BaMg6In4 (P-6m2) by r2SCAN -> electric field gradient Vzz at Ba -2.22 ×10²¹ V/m², EFG asymmetry parameter η at the Ba site 0.00, Ba quadrupolar coupling magnitude 12.6 MHz, highest nuclear quadrupole resonance frequency of barium 6.32 MHz
copper zinc tin sulfide (Cu2ZnSnS4) (I-42m), selenium at the zinc position (Se_Zn), substituted fraction x = 1/4 by PBEsol -> substitutional energy 3.13 eV
Hf3ZrBN3 (Pm-3m) by r2SCAN -> computed E_gap 0.00 eV
C20H18FeO (P2_1) by HSE06 -> computed direct band gap 4.04 eV, computed Eg^SOC 4.01 eV
WCoP8 (P-31c) by r2SCAN -> distance between nearest phosphorus atoms 2.24 Å, Co–P nearest-neighbor distance 2.25 Å, W–P nearest-neighbor distance 2.50 Å
Ca(HSeO4)2·H2O (P2_1/c) by r2SCAN+rVV10 -> computed E_gap 4.44 eV
Sc3Ni2Ag (P4/mmm), biaxial ε∥ = -2.4%, (100) plane by OFR2 -> N(E) within ~0.2 eV of EF 0.700 states/eV per atom
DyMn2 (Cmcm) by r2SCAN -> Bader partial charge averaged over Dy sites 1.21 e, Bader partial charge averaged over Mn sites -0.60 e
wurtzite cadmium(II) telluride, cadmium on the tellurium site (Cd_Te) by r2SCAN+rVV10 with HSE06 band edges -> PL FWHM (300 K, hole capture, initial charge +1) 0.34 eV
VRh2 (Pnma) by r2SCAN -> real permittivity ε′ at 633 nm 7.7, imaginary part of the dielectric function at 633 nm 46
C16H12MnN2O4 (P-1) by r2SCAN+rVV10 -> AFM–PM transition temperature TN 3.9 K, mean-field ordering temperature 23 K, Curie–Weiss temperature -22 K, spin-wave bandwidth 2.5 meV, maximum spin wave speed c_max 1.8 km/s
Cu(110) on an AlN(11-20) substrate by r2SCAN+rVV10 (remark: this method failed a lab check: work of separation) -> work of separation per unit area 1.81 J m-2
Sc2NiPd (P4/mmm) by r2SCAN -> Bader partial charge averaged over Sc sites 1.54 e, Bader partial charge averaged over Ni sites -1.54 e, Bader partial charge averaged over Pd sites -1.54 e
barium magnesium orthosilicate (BaMgSiO4) (P6_3), n-type carriers by HSE06+SOC -> (S²σ/τ)_max at T = 300 K 2.8 ×10¹⁰ W/(m K² s), (S²σ/τ)_max at T = 600 K 8.6 ×10¹⁰ W/(m K² s), (S²σ/τ)_max at T = 900 K 15 ×10¹⁰ W/(m K² s)
MnFe (Pm-3m) by r2SCAN -> ΔHf 0.13 eV atom⁻¹
C2/c SrSiO3(10-1) on Fm-3m ZrO2(111) by r2SCAN+rVV10 with HSE06 band edges -> barrier height for holes going from SrSiO3 to ZrO2 -1.23 eV, barrier height for electrons going from ZrO2 to SrSiO3 0.23 eV